Computed values

Compound  Space group  Case  Functional  Remark  Result  experiment
Hg2Zn2STe2Se  Pm  -  Stillinger-Weber (force field)  -  minimum optical phonon frequency ω_min at the Γ point (imaginary modes negative) 50.74 cm⁻¹  -
Al2Zn3S5Se  R3, No. 146  -  HSE06  -  calculated min. direct gap 3.481 eV  -
intermetallic LuPt2Cu3  R3m, No. 160  -  r2SCAN  -  calculated VBM–CBM gap 0.00 eV  -
Ag2SeF6  P42/mnm  -  r2SCAN  -  dE_g/dP -33.6 meV/GPa; calculated V(dE_g/dV) 1.65 eV; bulk modulus 49.2 GPa  -
indium aluminum antimonide (In3AlSb4)  P-43m, No. 215  C_Sb, growth conditions giving the lowest defect formation energy  r2SCAN+rVV10 with HSE06 band edges  -  formation energy E_f of the defect with charge 0 for a Fermi level at the top of the valence band 3.02 eV; formation energy E_f of the defect with charge -1 for a Fermi level at the top of the valence band 3.05 eV  -
Al0.75Y0.25B2  P6/mmm  random alloy  r2SCAN  -  ⟨d_NN(Al–B)⟩ 2.48 angstrom; ⟨d_NN(Y–B)⟩ 2.57 angstrom  -
CoNi2Sn4  C2/m  -  r2SCAN  -  E_form -0.07 eV atom⁻¹  -
LaLiOSe  P4/nmm, No. 129  -  HSE06  -  calculated min. direct gap 3.70 eV; calculated fundamental gap including spin–orbit effects 3.55 eV; calculated minimum vertical band gap in the presence of SOC 3.55 eV  -
cubic hafnium(IV) nitride  I-43d, No. 220  -  derived from AMSET without the carriers' screening of phonons (r2SCAN's bands fitted to HSE06's, with spin-orbit coupling), and from the phonons' Boltzmann equation (r2SCAN)  -  peak n-type ZT at 600 K with the lattice thermal conductivity scaled from 300 K 0.125  -
intermetallic CaNiAl3  Pnma, No. 62  -  r2SCAN  -  V_zz(Ca) 1.95 ×10²¹ V/m²; quadrupole asymmetry parameter for calcium 0.52; Ca quadrupolar coupling magnitude 1.92 MHz; highest-frequency Ca NQR line 0.401 MHz; V_zz(Ni) 2.07 ×10²¹ V/m²; quadrupole asymmetry parameter for nickel 0.97  -
Mn6S4SeTe  Cm, No. 8  uniaxial strain ε = +0.5% along [001]  PBEsol  not the ground state  net magnetization 2.31 μB/atom  -
rutile tin dioxide  P42/mnm, No. 136  -  evGW0  -  calculated VBM–CBM gap 3.53 eV  band gap = 3.6 eV (n-type)